| formula | space group | case | theory | remark | result | experiment |
|---|---|---|---|---|---|---|
| Ti3Ir2Ge3 | P-62m | neutral Ti-on-Ir antisite, 24-atom cell, from the pure elements | r2SCAN+SOC | doubtful: it includes the strain energy of another functional's geometry | E_f 1.86 eV | - |
| KTa0.75Sb0.25O3–YInO3 heterointerface, (001) orientation, at the in-plane lattice constant of SrTiO3 | - | - | a dielectric-dependent hybrid + SOC | - | valence band step from YInO3 to KTa0.75Sb0.25O3 -0.711 eV; theoretical bandgap of KTa0.75Sb0.25O3 4.285 eV; theoretical bandgap of YInO3 4.898 eV | - |
| Sc4BiP2 | Cmcm | - | r²SCAN | - | plasma frequency 2.20 eV; r.m.s. Fermi speed 2.56 ×10⁵ m/s; ρλ 27.8 ×10⁻¹⁶ Ω m²; minimum unscreened plasma frequency 1.17 eV; maximum plasma frequency 2.66 eV; resistivity scaling figure of merit ρλ for the best axis 19.0 ×10⁻¹⁶ Ω m² | - |
| Ce2CuPuS5 | Cmc21 | - | r²SCAN | - | maximum local spin magnetic moment μ_spin within a sphere 4.68 μB | - |
| Ba2TeS | R-3m | - | r2SCAN+rVV10 | - | 298 K rms displacement ⟨u_c²⟩^(1/2) of barium atoms 0.107 Å; rms displacement of Ba perpendicular to c at 298 K 0.107 Å; 298 K rms displacement ⟨u_c²⟩^(1/2) of tellurium atoms 0.106 Å; rms displacement of Te perpendicular to c at 298 K 0.110 Å; 298 K rms displacement ⟨u_c²⟩^(1/2) of sulfur atoms 0.112 Å; rms displacement of S perpendicular to c at 298 K 0.112 Å | - |
| Sr2Pt2In3Sn | Cm | - | r²SCAN | - | Pt 5d PDOS per atom integrated over occupied states 9.1; centroid of the occupied Pt 5d PDOS (EF = 0) -3.31 eV; In 5s PDOS per atom integrated over occupied states 1.3; centroid of the occupied In 5s PDOS (EF = 0) -5.59 eV; In 5p PDOS per atom integrated over occupied states 2.3; centroid of the occupied In 5p PDOS (EF = 0) -2.75 eV | - |
| Co4HfNbSi4 | Cmmm | - | MACE-MPA-0 (machine-learned potential) | without LO-TO splitting | ω_max(Γ) 492 cm-1 | - |
| columbite-type MgNb2O6 | - | - | r²SCAN | - | modulus of rigidity (G) 75.9 GPa; modulus of elasticity 195 GPa; Poisson's ratio 0.28; mass density 4.98 g/cm^3; modulus of hydrostatic compression 149 GPa; A^U 0.19 | density = 5.04 g/cm³ (columbite) |
| SrCoSi2 | Cmcm | - | r²SCAN | - | L* 67; CIE a* 5; CIE 1976 b* coordinate 3; colour coordinate C* (CIELAB) 6 | - |
| Rb2UBr5F | Cm | - | r2SCAN+U | - | mean atomic volume 36.2 Å³ per atom | - |
| Te-Sb-Ga-Se glass (37 at.% Sb, 17 at.% Ga and 6 at.% Se, balance Te) | - | - | r2SCAN+rVV10 | a learned potential made the glass | ρ 5.66 g/cm^3 | - |
| NdTbH2I4 | P-6m2 | - | r2SCAN+rVV10 | - | minimum Nd–H interatomic distance 2.34 Å; minimum Tb–H interatomic distance 2.34 Å; minimum Tb–I interatomic distance 3.14 Å; minimum Nd–I interatomic distance 3.20 Å | - |
| Zr3O3N2 | Cmcm | at 600 K | r²SCAN | - | frequency below which phonons contribute 50% of κL in 100 nm grains 96 cm-1; frequency below which phonons contribute 90% of κL in 100 nm grains 307 cm-1 | - |
| hexagonal GeSb4Te7 | - | Te 3d5/2 XPS peak | HSE06 | - | core-level-to-VBM binding energy difference 569.53 eV | - |
| NiPt | Cm | - | r²SCAN | - | ρ × λ (worst axis) 13.8 ×10⁻¹⁶ Ω m²; spin polarization of the current 36 % | - |
| C13H14Br2Ti | C2/c | - | r2SCAN+rVV10 | - | B/G ratio 2.35; longitudinal speed of sound 3.02 km s⁻¹; S-wave velocity VS 1.57 km s⁻¹; average acoustic velocity 1.76 km s⁻¹; Debye temperature 240 K; minimal lattice thermal conductivity (k_min) 0.72 W/mK | - |
| PaRuRh2H | P4/mmm | - | r²SCAN | - | total DOS at the Fermi energy calculated with SOC 0.55 per eV per atom | - |
| ThSiSe | I4/mmm | - | r²SCAN | - | elastic constant C11 177 GPa; elastic constant C12 50.9 GPa; elastic constant C13 64.5 GPa; elastic constant C33 146 GPa; elastic constant C44 60.6 GPa; elastic constant C66 71.3 GPa | - |
| BaTbAgS3 | C2/m | - | r2SCAN+rVV10 | - | maximum phonon frequency 304 cm-1; highest LO phonon frequency at Γ 304 cm-1; DOS-weighted average phonon frequency ωav 152 cm-1; ΘD from the first moment of the phonon DOS 292 K; widest gap in the phonon density of states 12 cm-1; ZPE 28.4 meV per atom | - |
| Rb3U2O7 | Cmcm | - | r2SCAN+U | - | saturation magnetic polarisation Js 0.054 T | - |
| Ba3In2Ge4 | C2/m | gallium substituting for germanium (Ga_Ge) (next to 3 In), site fraction 1/12 | optB88-vdW | - | average DOS within approximately ±0.4 eV of the Fermi level 0.296 states/eV per atom | - |
| C16H13BrO | P-1 | - | HSE06 | - | theoretical minimum direct energy gap 3.31 eV; theoretical band gap including spin-orbit coupling 3.24 eV | - |
| Sc3CuAl7Ge | Pmmm | - | r²SCAN | - | electrical resistivity of a square nanowire 8 nm wide at 300 K (r2SCAN) 27.3 micro-ohm cm | - |
| C8H9F8N4NiP | C2/c | - | r2SCAN+rVV10 | - | heat of formation -0.92 eV atom⁻¹ | - |
| BaAu2VSe4 | I222 | - | r2SCAN+rVV10 | - | mass density 6.93 g/cm^3 | - |
| ScCo5Ga7 | Imm2 | - | r²SCAN | - | mean atomic volume 13.6 Å³ per atom | - |
| sederholmite (NiSe) | - | - | r²SCAN | - | √⟨u²⟩ per Cartesian component for Ni at 298 K 0.089 Å; √⟨u²⟩ per Cartesian component for Se at 298 K 0.082 Å | - |
| CoFeSb4O12 | Cmmm | - | r2SCAN+U | - | principal component of the electric field gradient at the cobalt site -11.3 ×10²¹ V/m²; quadrupole asymmetry parameter for cobalt 0.04; magnitude of the Co quadrupole coupling constant 115 MHz; highest ν_NQR(Co) 24.6 MHz; principal component of the electric field gradient at the iron site 17.8 ×10²¹ V/m²; quadrupole asymmetry parameter for iron 0.11 | - |
| Li5Pd4Pt | R-3m | spin-orbit: if heavy | Ziman's formula (on r2SCAN's electron-phonon coupling, with PBEsol's spin-orbit correction) | - | d ln ρe-ph/dT at T = 300 K (r2SCAN, SOC-corrected where applicable) 0.367 % per K | - |
| Im-3m Li(110) on Pm-3n Nb3Sn(110) | - | - | r2SCAN+rVV10 | - | interface separation energy 1.98 J m⁻²; shortest distance across the interface 2.78 Å; contact potential difference Φ(Li) − Φ(Nb3Sn) -0.469 eV | - |
| PrAuSb2 | P4/nmm | - | r2SCAN+rVV10 | - | orbital-resolved DOS at EF for Pr 5d (eV⁻¹ per Pr atom) 0.25; orbital-resolved DOS at EF for Au 5d (eV⁻¹ per Au atom) 0.073; orbital-resolved DOS at EF for Sb 5s (eV⁻¹ per Sb atom) 0.030; orbital-resolved DOS at EF for Sb 5p (eV⁻¹ per Sb atom) 0.35 | - |
| Rb3LaPu2O9 | P3m1 | - | r2SCAN shifted to the HSE06 gap | - | theoretical optical absorption onset relative to Eg 0.35 eV; direct optical absorption onset E_onset at 10 μm⁻¹ 2.90 eV; absorption coefficient at 589 nm from direct transitions 0.00 per μm; maximum theoretical PV efficiency for a 0.5-micrometer-thick absorber (direct absorption only) 4.9 % | - |